Simulation summary

At the r2SCAN meta-GGA level, Ti$_4$Co$_5$Al in P4/mmm shows a field gradient Vzz (Al) of -1.26 ×10²¹ V/m², a field gradient's asymmetry (Al) of 0.00, a quadrupole coupling size (Al) of 4.46 MHz and a highest NQR line (Al) of 1.34 MHz. According to r2SCAN meta-GGA, Pd$_2$CuSn in Pmmn has a field gradient Vzz (Pd) of -2.15 ×10²¹ V/m², a field gradient's asymmetry (Pd) of 0.65, a quadrupole coupling size (Pd) of 34.3 MHz, a highest NQR line (Pd) of 9.61 MHz, a field gradient Vzz (Cu) of 1.33 ×10²¹ V/m² and a field gradient's asymmetry (Cu) of 0.24. According to r2SCAN meta-GGA, Cd$_4$OF$_6$ in P4$_2$/nmc has a field gradient Vzz (Cd) of -11.1 ×10²¹ V/m², a field gradient's asymmetry (Cd) of 0.19, a field gradient Vzz (O) of -1.64 ×10²¹ V/m², a field gradient's asymmetry (O) of 0.00, a quadrupole coupling size (O) of 1.01 MHz and a highest NQR line (O) of 0.304 MHz. According to r2SCAN meta-GGA, RhCu3Al4 in P4/mmm has a field gradient Vzz (Rh) of 2.30 ×10²¹ V/m² and a field gradient's asymmetry (Rh) of 0.00.